First-principles data

* bct In(101) on zircon-type ZrSiO4(100): r2SCAN+rVV10 shortest distance across the interface 2.37 angstrom, interface dipole -0.223 eV
* fcc Ni(110) on orthorhombic CaH2(001), lattice match 3: r2SCAN+rVV10 shortest distance across the interface 1.59 angstrom, interface dipole 2.41 eV
* Fm-3m TaC(100) on R3m GeTe(11-20): r2SCAN+rVV10 shortest distance across the interface 2.04 angstrom, interface dipole -0.968 eV
* orthorhombic Y4C5(010) on cubic MgSe2(110): r2SCAN+rVV10 shortest distance across the interface 2.81 angstrom, interface dipole -1.00 eV
* cubic Laves phase YRh2(110) on monoclinic ZrS3(001): r2SCAN+rVV10 shortest distance across the interface 2.31 angstrom, interface dipole -1.23 eV
* P4/mmm CoPt(001) on Pm-3m SrTiO3(100): r2SCAN+rVV10 shortest distance across the interface 1.89 angstrom, interface dipole -0.08 eV
* hexagonal Cr2AlC(0001) on hexagonal CdS(0001)A: r2SCAN+rVV10 shortest distance across the interface 2.25 angstrom, interface dipole 0.46 eV
* SiO2(100) [P41212] on hexagonal WSe2(0001), lattice match 2: r2SCAN+rVV10 shortest distance across the interface 2.60 angstrom
* CuAu-type NbIr(100) on monoclinic Y2SiO5(11-1): r2SCAN+rVV10 shortest distance across the interface 1.99 angstrom, interface dipole 2.09 eV
* sulvanite-type Cu3VSe4(110) on orthorhombic Ca2SnO4(010): r2SCAN+rVV10 shortest distance across the interface 1.85 angstrom
* hexagonal AlB2(0001) on 6H SiC(10-10): r2SCAN+rVV10 shortest distance across the interface 1.91 angstrom
* tetragonal Zr2Si(001) on tetragonal NdOBr(001): r2SCAN+rVV10 shortest distance across the interface 2.85 angstrom, interface dipole 0.93 eV
* B1 HoAs(100) on rhombohedral Al4C3(0001): r2SCAN+rVV10 shortest distance across the interface 2.62 angstrom, interface dipole 0.32 eV
* orthorhombic RuB2(100) on trigonal CaZn2P2(0001): r2SCAN+rVV10 shortest distance across the interface 2.07 angstrom, interface dipole 1.31 eV
* cubic CdS(100) on chalcopyrite MgGeP2(001): r2SCAN+rVV10 minimum film–substrate interatomic distance 2.34 angstrom
* monoclinic CuAl(001) on cubic RbBr(110): r2SCAN+rVV10 shortest distance across the interface 2.52 angstrom, interface dipole 1.59 eV
* face-centered cubic Rh(100) on cubic SrO(100): r2SCAN+rVV10 shortest distance across the interface 2.27 angstrom, interface dipole 3.53 eV
* tetragonal Hf3Ge(100) on tetragonal SnO(001): r2SCAN+rVV10 shortest distance across the interface 2.02 angstrom, interface dipole -0.31 eV
* orthorhombic Mo2C(010) on cubic PbTe(111): r2SCAN+rVV10 shortest distance across the interface 2.52 angstrom
* cubic FeCo(110) on rhombohedral B(11-20): r2SCAN+rVV10 shortest distance across the interface 1.98 angstrom, interface dipole 0.785 eV
* tetragonal TaP(103) on cubic In2O3(110): r2SCAN+rVV10 shortest distance across the interface 1.93 angstrom, interface dipole 0.672 eV
* Fd-3m YPt2(100) on Fd-3m C(100): r2SCAN+rVV10 shortest distance across the interface 2.09 angstrom
* tetragonal TiSb2(110) on tetragonal LaOF(001): r2SCAN+rVV10 shortest distance across the interface 2.05 angstrom, interface dipole 1.12 eV
* cubic LaZn(111) on rhombohedral InF3(0001): r2SCAN+rVV10 shortest distance across the interface 2.28 angstrom, interface dipole -2.23 eV